tetragonal Ba2SrAlO [P4/mmm, #123]
functional: r2SCAN+rVV10
free-carrier plasma energy without interband screening: 1.91 eV
minimum Drude plasma frequency over polarization directions: 1.84 eV
lowest-energy plasmon: 6.79 eV
solar-weighted absorptance of an optically thick sample: 58 %
visible light transmittance of a 10 nm film: 43 %
hyperbolic bandwidth: 0.00 eV

HfZrMn4 [F-43m], -1% uniaxial strain along [110]
functional: TM
net magnetic moment μ: 0.5 Bohr magnetons per atom